Computed values

orthorhombic AgAlO2 | DFT-r2SCAN | electronic permittivity: 3.85 | ionic permittivity: 4.99 | refractive index: 1.96 | birefringence: 0.016 | reflectance below the gap: 0.106 | electronic polarisability: 5.93 Å³ per formula unit
C14H10O8 in #15 | r2SCAN+rVV10 | electron density of states mass: 11 m_e | effective density of conduction states at 300 K: 9.1e+20 per cm³ | distance to the next conduction band: 0.00 eV | hole mass: 2.8 m_e | hole density of states mass: 5.6 m_e | effective density of valence states at 300 K: 3.4e+20 per cm³
Zn3InNS3 in #160 | HSE06 with spin-orbit coupling where it matters, over all directions | mean electron mass: 0.18 m_e
TlBr2 in #52, conduction-band electrons | r2SCAN + SOC | Seebeck coefficient at 600 K (doping 1e+18 per cm³): -552 μV/K | Seebeck coefficient at 600 K (doping 1e+19 per cm³): -357 μV/K | Seebeck coefficient at 600 K (doping 1e+20 per cm³): -188 μV/K | Seebeck coefficient at 600 K (doping 1e+21 per cm³): -75 μV/K
DyCl3 (010) on tetragonal PbTiO3 (100) | r2SCAN+rVV10 with HSE06 band edges (remark: 4f levels left out) | valence offset (film less substrate): -2.55 eV | conduction offset (film less substrate): -0.63 eV
melt-quenched amorphous As10Se90 | r2SCAN+rVV10 (remark: a learned potential made the glass; this method failed its lab check; its conductivities tend to be low) | Allen-Feldman thermal conductivity at 300 K: 0.136 W/(m K) | thermal diffusivity at 300 K: 0.106 mm²/s
ScNi2Si2 in I4/mmm, (001) surface, ending in Si over 2 Ni | DFT-r2SCAN | work function: 4.50 eV
amorphous Nb63Si29Ti8 oxide | r2SCAN+rVV10 (remark: a learned potential made the glass) | density: 3.606 g/cm³ | Young's modulus: 60.438 GPa | mean coordination of the cations: 5.005 | mean bond length: 1.859 Å | formation energy: -2.891 eV/atom
Gd3FeGaS7 in #173 | DFT-HSE06 | calculated least direct gap: 2.74 eV
La2Pt2Ag3 in #12 | DFT-r2SCAN | absorption of a small sphere in water (400 to 700 nm): 18 μm²/μm³ | absorption of a small sphere in water (700 to 1350 nm): 7.0 μm²/μm³
SrLa4Al5 in #123 | DFT-r2SCAN | states at the Fermi level: 0.47 per eV per atom
clinopyroxene MgGeO3 in C2/c, Nd on Mg's site, site 4e at 0 0.73 0.25, in the growth that favours it most | r2SCAN with HSE06 band edges (remark: further charges may be stable) | formation energy with Fermi level at valence band top (charge +1): -1.39 eV
Sr2CoN2 in I4/mmm, (001) surface, ending in Sr over N | DFT-r2SCAN | tensile surface stress averaged over directions: 2.3 N/m
YTaN2 in #194 | DFT-r2SCAN | wavelength (dip in reflectance): 570 nm | reflectance (dip in reflectance): 47 %
Sr3Al2N4 in Pnna, (111) surface | r2SCAN+rVV10 | surface energy: 1.27 J/m2
Aurivillius-phase SrBi2Ta2O9 in Cmc21 | DFT-r2SCAN | powder d: 2.77 pm/V | largest d with pump and harmonic polarised alike: 4.61 pm/V | Miller ratio: 0.038 pm/V